Crystal  Symmetry  Theory  Result
hydroxylborite (BH3Mg3O6)  -  r²SCAN shifted to the HSE06 gap  refractive index at long wavelengths 1.59; electronic permittivity 2.52; refractive index at 589 nm 1.60; birefringence at long wavelengths 0.036; birefringence at 589 nm 0.036; Abbe number 70
C9H14O6  P21  r²SCAN+rVV10 shifted to the HSE06 gap  refractive index at long wavelengths 1.60; electronic permittivity 2.58; refractive index at 589 nm 1.62; birefringence at long wavelengths 0.063; birefringence at 589 nm 0.067; Abbe number 72
Tl2MoF6  P-3m1  r²SCAN+U shifted to the HSE06 gap  refractive index at long wavelengths 1.82; electronic permittivity 3.31; refractive index at 589 nm 1.86; birefringence at long wavelengths 0.031; birefringence at 589 nm 0.036; onset of direct absorption at 1 per μm 4.04 eV
Be2BiBr8Cs  R-3  r²SCAN shifted to the HSE06 gap with spin–orbit coupling  refractive index at long wavelengths 2.08; electronic permittivity 4.31; refractive index at 589 nm 2.24; birefringence at long wavelengths 0.027; birefringence at 589 nm 0.055; onset of direct absorption at 1 per μm 2.62 eV
GeMgO6W  P-31c  r²SCAN shifted to the HSE06 gap  refractive index at long wavelengths 2.11; electronic permittivity 4.47; refractive index at 589 nm 2.18; birefringence at long wavelengths 0.166; birefringence at 589 nm 0.182; Abbe number 21
Cl6Li3Mn  P2_1/c  r²SCAN+U shifted to the HSE06 gap  refractive index at long wavelengths 1.88; electronic permittivity 3.53; refractive index at 589 nm 2.03; birefringence at long wavelengths 0.244; birefringence at 589 nm 0.392; onset of direct absorption at 1 per μm 2.60 eV
O13P4Sr3  P-1  r²SCAN shifted to the HSE06 gap  refractive index at long wavelengths 1.62; electronic permittivity 2.61; refractive index at 589 nm 1.63; birefringence at long wavelengths 0.009; birefringence at 589 nm 0.009; Abbe number 81
Br3ClH2Pr2  P3m1  r²SCAN+rVV10 shifted to the HSE06 gap  refractive index at long wavelengths 2.05; electronic permittivity 4.19; refractive index at 589 nm 2.11; birefringence at long wavelengths 0.110; birefringence at 589 nm 0.128; Abbe number 25